Simulation summary

GaInAsSb in P3m1 was studied in PBE, where its unit-cell volume equals 119.3 Å³, its number of atoms in the cell equals 4 and its volume per atom equals 29.83 Å³.
Within r²SCAN, Co4Ga3Sn in P4/mmm is found to have a unit-cell volume (8 atoms) of 98.92 Å³.
Within r2SCAN+rVV10, LiAgMgI4 in I-4 is found to have a unit-cell volume (Z = 2) of 498.0 Å³.
Within HSE06, SrBe3O4 in P-62c is found to have a unit-cell volume (Z = 2) of 161.9 Å³.
Within PET-OMat-S (machine-learned potential), CdSn2Cl6 in P-31m is found to have a unit-cell volume of 262.7 Å³ and a number of formula units Z of 1.
LiSc2NbO6 in P21/c was studied in PBEsol, where its unit-cell volume equals 217.1 Å³ and its number of atoms in the cell equals 20.
Cd2Zn3S2Se3 in R3m was studied in r2SCAN+D4, where its unit-cell volume (hexagonal axes) equals 704.0 Å³, its number of atoms in the cell equals 30 and its volume per atom equals 23.47 Å³.
Ga2Al3As4N in R3m was studied in PBEsol, where its unit-cell volume (hexagonal axes) equals 602.7 Å³, its number of formula units Z equals 3 and its volume per atom equals 20.09 Å³.
NaZnNbO4 in P3 was studied in r²SCAN, where its unit-cell volume equals 245.5 Å³ and its number of formula units Z equals 3.
Co2Sn2Ge in P-3m1 was studied in SevenNet-0 (machine-learned potential) (remark: doubtful: it relaxed to a cell whose proportions differ from the given one's by over 8%), where its unit-cell volume (Z = 1) equals 84.77 Å³ and its volume per atom equals 16.95 Å³.
Within optB86b-vdW, GeAs4Te7 in P-3m1 is found to have a unit-cell volume of 332.2 Å³ and a number of atoms in the cell of 12.
Pd in Fm-3m was studied in PBE, where its unit-cell volume (4 atoms) equals 61.44 Å³.
In4ScAlN6 in P3m1 was studied in PET-MAD-S 1.6 (machine-learned potential), where its unit-cell volume equals 174.1 Å³, its number of atoms in the cell equals 12 and its volume per atom equals 14.51 Å³.
Within PET-OMAD-S (machine-learned potential), La2Rh2Cd in P4/mbm is found to have a unit-cell volume of 225.5 Å³ and a number of atoms in the cell of 10.
ordered GeSe0.5S0.5 in R3m was studied in r2SCANh, where its unit-cell volume (hexagonal axes) equals 330.5 Å³ and its number of atoms in the cell equals 12.
KMnICl2 in P2_1/m was studied in r2SCAN+U+rVV10, where its unit-cell volume equals 318.2 Å³ and its number of formula units Z equals 2.